Computed values

DFT (r2SCAN) gives Ir3PtGe4 [Pm] an energy above hull of 0.0 meV/atom, a cohesive energy of 5.72 eV/atom, a states at Fermi level of 0.32 per eV per atom, an unenhanced Sommerfeld coefficient of 5.92 mJ/(mol K²), a density of 13.98 g/cm³ and a formation energy with spin-orbit coupling of -0.376 eV/atom.
DFT (r2SCAN) gives HfRh4Sc3 [R-3m] an energy above hull of 3 meV/atom, a cohesive energy of 6.07 eV/atom, a states at Fermi level of 0.59 per eV per atom, an unenhanced Sommerfeld coefficient of 11.20 mJ/(mol K²), a density of 8.97 g/cm³ and a formation energy with spin-orbit coupling of -1.039 eV/atom.
DFT (r2SCAN) predicts that ScSnSr [P4/nmm] has an energy above hull of 0.0 meV/atom, a cohesive energy of 3.74 eV/atom, a states at Fermi level of 0.15 per eV per atom, an unenhanced Sommerfeld coefficient of 1.05 mJ/(mol K²), a density of 4.42 g/cm³ and a formation energy with spin-orbit coupling of -0.713 eV/atom.
DFT (r2SCAN) predicts that Rh6Y5Zr [Immm] has an energy above hull of 9 meV/atom, a cohesive energy of 5.78 eV/atom, a states at Fermi level of 0.53 per eV per atom, an unenhanced Sommerfeld coefficient of 14.9 mJ/(mol K²) and a density of 8.15 g/cm³.
DFT (r2SCAN) predicts that MoPd8Pt2 [P-1] has an energy above hull of 25 meV/atom, a cohesive energy of 4.62 eV/atom, a states at Fermi level of 0.83 per eV per atom, an unenhanced Sommerfeld coefficient of 21.4 mJ/(mol K²), a density of 13.52 g/cm³ and a formation energy with spin-orbit coupling of -0.089 eV/atom.
r2SCAN+rVV10 predicts that BiSe3Sn [P21/m] has an energy above hull of 68 meV/atom, a cohesive energy of 3.20 eV/atom, a states at Fermi level of 0.32 per eV per atom, an unenhanced Sommerfeld coefficient of 3.80 mJ/(mol K²), a density of 6.56 g/cm³ and a formation energy with spin-orbit coupling of -0.330 eV/atom.
DFT (r2SCAN) gives CMn4MoSi [Cmc21] an energy above hull of 11 meV/atom, a cohesive energy of 4.61 eV/atom, a states at Fermi level of 0.26 per eV per atom, an unenhanced Sommerfeld coefficient of 4.27 mJ/(mol K²) and a density of 7.27 g/cm³.
DFT (r2SCAN) predicts that GdPt2Si2 [P4/nmm] has an energy above hull of 0.0 meV/atom, a cohesive energy of 6.10 eV/atom, a states at Fermi level of 0.44 per eV per atom, an unenhanced Sommerfeld coefficient of 5.15 mJ/(mol K²), a density of 11.57 g/cm³ and a formation energy with spin-orbit coupling of -1.144 eV/atom.
DFT (r2SCAN) predicts that AlScTi [P63/mmc] has an energy above hull of 61 meV/atom, a cohesive energy of 4.40 eV/atom, a states at Fermi level of 0.44 per eV per atom, an unenhanced Sommerfeld coefficient of 3.09 mJ/(mol K²) and a density of 3.50 g/cm³.
DFT (r2SCAN) predicts that Cr2Ni5Ru [Immm] has an energy above hull of 52 meV/atom, a cohesive energy of 4.52 eV/atom, a states at Fermi level of 0.96 per eV per atom, an unenhanced Sommerfeld coefficient of 18.16 mJ/(mol K²) and a density of 8.90 g/cm³.
DFT (r2SCAN) gives Pd3Zn5 [Fmmm] an energy above hull of 36 meV/atom, a cohesive energy of 2.91 eV/atom, a states at Fermi level of 0.33 per eV per atom, an unenhanced Sommerfeld coefficient of 6.32 mJ/(mol K²) and a density of 9.60 g/cm³.
DFT (r2SCAN) predicts that GdFeSb3 [Pbcm] has an energy above hull of 58 meV/atom, a cohesive energy of 3.75 eV/atom, a states at Fermi level of 0.37 per eV per atom, an unenhanced Sommerfeld coefficient of 4.40 mJ/(mol K²), a density of 7.98 g/cm³ and a formation energy with spin-orbit coupling of -0.482 eV/atom.
DFT (r2SCAN) gives Rh5PdPt6 [Immm] an energy above hull of 12 meV/atom, a cohesive energy of 5.47 eV/atom, a states at Fermi level of 1.51 per eV per atom, an unenhanced Sommerfeld coefficient of 42.6 mJ/(mol K²), a density of 16.87 g/cm³ and a formation energy with spin-orbit coupling of -0.026 eV/atom.
DFT (r2SCAN) gives Al3Pd12Sb [P4/mmm] an energy above hull of 42 meV/atom, a cohesive energy of 4.46 eV/atom, a states at Fermi level of 0.64 per eV per atom, an unenhanced Sommerfeld coefficient of 24.0 mJ/(mol K²), a density of 10.28 g/cm³ and a formation energy with spin-orbit coupling of -0.550 eV/atom.
DFT (r2SCAN) predicts that Bi2CdNpO8 [Cmmm] has an energy above hull of 74 meV/atom, a cohesive energy of 4.46 eV/atom, a states at Fermi level of 0.14 per eV per atom, an unenhanced Sommerfeld coefficient of 3.8 mJ/(mol K²), a density of 8.36 g/cm³ and a formation energy with spin-orbit coupling of -1.669 eV/atom.
DFT (r2SCAN) predicts that LiO6Pb2Pt [P21/c] has an energy above hull of 14 meV/atom, a cohesive energy of 4.11 eV/atom, a states at Fermi level of 0.23 per eV per atom, an unenhanced Sommerfeld coefficient of 5.4 mJ/(mol K²), a density of 9.73 g/cm³ and a formation energy with spin-orbit coupling of -1.067 eV/atom.
DFT (r2SCAN) predicts that Ir2VZn [P4/mmm] has an energy above hull of 14 meV/atom, a cohesive energy of 5.57 eV/atom, a states at Fermi level of 0.54 per eV per atom, an unenhanced Sommerfeld coefficient of 5.08 mJ/(mol K²), a density of 15.17 g/cm³ and a formation energy with spin-orbit coupling of -0.456 eV/atom.
DFT (r2SCAN) gives CaLa2Pt9 [R-3m] an energy above hull of 55 meV/atom, a cohesive energy of 6.01 eV/atom, a states at Fermi level of 0.72 per eV per atom, an unenhanced Sommerfeld coefficient of 20.4 mJ/(mol K²), a density of 15.01 g/cm³ and a formation energy with spin-orbit coupling of -0.895 eV/atom.
DFT (r2SCAN) predicts that SrNi5Ge3 [Cmcm] has an energy above hull of 0.0 meV/atom, a cohesive energy of 4.51 eV/atom, a states at Fermi level of 0.48 per eV per atom, an unenhanced Sommerfeld coefficient of 10.08 mJ/(mol K²) and a density of 7.39 g/cm³.
DFT (r2SCAN) predicts that AgS2Sc4 [Cmcm] has an energy above hull of 7 meV/atom, a cohesive energy of 4.86 eV/atom, a states at Fermi level of 0.48 per eV per atom, an unenhanced Sommerfeld coefficient of 7.98 mJ/(mol K²) and a density of 4.19 g/cm³.
DFT (r2SCAN) gives CoCrP2 [Pmc21] an energy above hull of 33 meV/atom, a cohesive energy of 4.26 eV/atom, a states at Fermi level of 0.37 per eV per atom, an unenhanced Sommerfeld coefficient of 3.48 mJ/(mol K²) and a density of 5.99 g/cm³.
DFT (r2SCAN) predicts that HfTa3C2 [P-3m1] has an energy above hull of 35 meV/atom, a cohesive energy of 8.27 eV/atom, a states at Fermi level of 0.38 per eV per atom, an unenhanced Sommerfeld coefficient of 5.34 mJ/(mol K²), a density of 14.36 g/cm³ and a formation energy with spin-orbit coupling of -0.701 eV/atom.
DFT (r2SCAN) gives Ir3Ni3Ta2 [Pmmm] an energy above hull of 33 meV/atom, a cohesive energy of 6.93 eV/atom, a states at Fermi level of 0.40 per eV per atom, an unenhanced Sommerfeld coefficient of 7.52 mJ/(mol K²), a density of 17.09 g/cm³ and a formation energy with spin-orbit coupling of -0.530 eV/atom.
DFT (r2SCAN) gives NbNiB [C2/m] an energy above hull of 26 meV/atom, a cohesive energy of 6.35 eV/atom, a states at Fermi level of 0.40 per eV per atom, an unenhanced Sommerfeld coefficient of 2.82 mJ/(mol K²) and a density of 8.18 g/cm³.
DFT (r2SCAN) predicts that BaAu10Bi [Pmmm] has an energy above hull of 28 meV/atom, a cohesive energy of 3.43 eV/atom, a states at Fermi level of 0.32 per eV per atom, an unenhanced Sommerfeld coefficient of 9.2 mJ/(mol K²), a density of 14.92 g/cm³ and a formation energy with spin-orbit coupling of -0.224 eV/atom.
DFT (r2SCAN) predicts that Al2CePd5 [I4/mmm] has an energy above hull of 0.0 meV/atom, a cohesive energy of 4.85 eV/atom, a states at Fermi level of 0.53 per eV per atom, an unenhanced Sommerfeld coefficient of 10.00 mJ/(mol K²) and a density of 9.30 g/cm³. Measurements on it find a Sommerfeld coefficient of 56 mJ/(mol K²) (ZrNi2Al5 type).
DFT (r2SCAN) gives anticotunnite GeMg2 an energy above hull of 93 meV/atom, a cohesive energy of 2.69 eV/atom, a states at Fermi level of 0.11 per eV per atom, an unenhanced Sommerfeld coefficient of 0.81 mJ/(mol K²) and a density of 3.37 g/cm³. In experiments on GeMg2 (antifluorite, Fm-3m), the density is 3.08 g/cm³.
DFT (r2SCAN) predicts that Ti3W [Cmcm] has an energy above hull of 101 meV/atom, a cohesive energy of 5.43 eV/atom, a states at Fermi level of 1.41 per eV per atom, an unenhanced Sommerfeld coefficient of 13.24 mJ/(mol K²), a density of 8.22 g/cm³ and a formation energy with spin-orbit coupling of 0.082 eV/atom.
DFT (r2SCAN) gives HfZr2Ni2Pd2As4 [Pm] an energy above hull of 13 meV/atom, a cohesive energy of 5.13 eV/atom, a states at Fermi level of 0.13 per eV per atom, an unenhanced Sommerfeld coefficient of 3.3 mJ/(mol K²), a density of 8.74 g/cm³ and a formation energy with spin-orbit coupling of -0.877 eV/atom.
DFT (r2SCAN) predicts that Ba3InO9Te2 [P-3m1] has an energy above hull of 122 meV/atom, a cohesive energy of 4.64 eV/atom, a states at Fermi level of 0.19 per eV per atom, an unenhanced Sommerfeld coefficient of 6.6 mJ/(mol K²), a density of 6.72 g/cm³ and a formation energy with spin-orbit coupling of -2.059 eV/atom.
DFT (r2SCAN) gives B2Ca2Rh5Sn [P4/mbm] an energy above hull of 0.0 meV/atom, a cohesive energy of 5.38 eV/atom, a states at Fermi level of 0.24 per eV per atom, an unenhanced Sommerfeld coefficient of 5.7 mJ/(mol K²), a density of 8.40 g/cm³ and a formation energy with spin-orbit coupling of -0.674 eV/atom.
r2SCAN+rVV10 predicts that Ba2IrN [I-42d] has an energy above hull of 29 meV/atom, a cohesive energy of 4.79 eV/atom, a states at Fermi level of 0.57 per eV per atom, an unenhanced Sommerfeld coefficient of 5.36 mJ/(mol K²), a density of 6.65 g/cm³ and a formation energy with spin-orbit coupling of -0.572 eV/atom.